First-principles data

formula, symmetry, functional, result
Rh2FeSi, Cmcm, r2SCAN, volume of the unit cell (Z = 4) 211.7 Å³
YNiCdSi2, I-4m2, r2SCAN, unit cell volume (Z = 2) 172.0 Å³; volume per atom 17.20 Å³
zinc metal (Zn), R-3m, PBEsol, "volume of the unit cell (hexagonal axes, 3 atoms) 43.45 Å³"
chalcopyrite copper indium disulfide, I-42d, PBE+D3(BJ), cell volume V (Z = 4) 338.8 Å³
titania (TiO2), C2/m, r2SCAN, unit cell volume (18 atoms) 210.3 Å³; volume per atom 11.68 Å³
CaPtAs2, Cmcm, PET-OMat-S (machine-learned potential), unit cell volume (16 atoms) 341.6 Å³
Na2Li4UO6, P-3m1, PBEsol+U+D3(BJ), volume of the unit cell (13 atoms) 162.5 Å³; volume per atom 12.50 Å³
Ge2SnN4, R3m, PET-OMat-S (machine-learned potential), "cell volume (hexagonal axes, 42 atoms) 479.0 Å³"
Ga4N3As, P3m1, PBEsol, conventional cell volume 109.9 Å³; number of formula units Z 1
TaNbMo, I4/mmm, SevenNet-0 (machine-learned potential), volume of the unit cell (24 atoms) 419.4 Å³
antiperovskite Cr3GaN, -, MACE-MPA-0 (machine-learned potential), cell volume 55.89 Å³; number of atoms in the cell 5
Nb4ZnGa, P4/mcc, r2SCAN, volume of the unit cell 202.6 Å³; number of formula units Z 2; volume per atom 16.88 Å³
Nb5Ta2, R-3m, PET-OMAD-S (machine-learned potential), unit cell volume (hexagonal axes) 369.2 Å³; number of atoms in the cell 21
La8AuGa2, C2/m, r2SCAN, cell volume 688.4 Å³; number of formula units Z 2
Er3Ni2Ga4, P-6, r2SCAN, conventional cell volume (Z = 1) 160.7 Å³
NdBiO4, C2/c, r2SCAN, cell volume V 342.0 Å³; number of atoms in the cell 24
lithium hexafluoroferrate(III) (Li3FeF6), R-3, PBE, "conventional cell volume (hexagonal axes, Z = 6) 653.7 Å³; volume per atom 10.89 Å³"
ScTa5, Cmmm, HSE06, unit cell volume 226.0 Å³; number of atoms in the cell 12; volume per atom 18.83 Å³
SnGeBr2I2, P2/m, rVV10, volume of the unit cell 212.6 Å³; number of formula units Z 1
Cd24Zn7CrO32, Cm, r2SCAN, unit cell volume 1930 Å³; number of atoms in the cell 128
hexagonal YH3O3, -, PET-OMat-S (machine-learned potential), volume of the conventional unit cell (Z = 2) 123.3 Å³
RbPtTl4Se2, P4/mmm, PBEsol, cell volume V 235.8 Å³; number of formula units Z 1
Na2CrMn3P3, C2/c, r2SCAN, conventional cell volume 637.2 Å³; number of atoms in the cell 36
Ta4SiC2, Cmcm, r2SCAN, volume of the conventional unit cell (28 atoms) 375.8 Å³